Q: What does r2SCAN+SOC give for hexagonal TiZnGa (11-20) [P-6m2] (film 4.2 angstroms in thickness)?
A: The vacuum work function is 4.74 eV.